First-principles data

r2SCAN+rVV10 gives GaS2 (space group P-1, no. 2) (for T = 300 K) a cubic forces at classical thermal displacements percent of harmonic of 18, a four phonon percent of heat carrying phonons scattering of 15 and a tunnelling percent of conductivity of 1.
r2SCAN predicts that GaCaLiN2 (space group P21/c, no. 14) (for T = 600 K) has a cubic forces at classical thermal displacements percent of harmonic of 23, a four phonon percent of heat carrying phonons scattering of 9 and a tunnelling percent of conductivity of 15.
r2SCAN gives KBS2O8 (space group P4/ncc, no. 130) (for T = 600 K) a cubic forces at classical thermal displacements percent of harmonic of 18.
r2SCAN gives MoNa3O4Cl (space group P4/nmm, no. 129) (for T = 300 K) a cubic forces at classical thermal displacements percent of harmonic of 17 and a four phonon percent of heat carrying phonons scattering of 25.
r2SCAN+rVV10 predicts that ordered In0.75Ga0.25Sb (space group P-43m, no. 215) (for T = 600 K) has a cubic forces at classical thermal displacements percent of harmonic of 26, a four phonon percent of heat carrying phonons scattering of 30 and a tunnelling percent of conductivity of 3.
r2SCAN predicts that NbBaSbO6 (space group P-31c, no. 163) (for T = 600 K) has a cubic forces at classical thermal displacements percent of harmonic of 20, a four phonon percent of heat carrying phonons scattering of 13 and a tunnelling percent of conductivity of 21.
r2SCAN+U gives perovskite sodium nickel fluoride (for T = 300 K) a cubic forces at classical thermal displacements percent of harmonic of 24, a four phonon percent of heat carrying phonons scattering of 19 and a tunnelling percent of conductivity of 18.
r2SCAN predicts that Hf3Lu4O12 (space group P-1, no. 2) (for T = 600 K) has a cubic forces at classical thermal displacements percent of harmonic of 20, a four phonon percent of heat carrying phonons scattering of 10 and a tunnelling percent of conductivity of 22.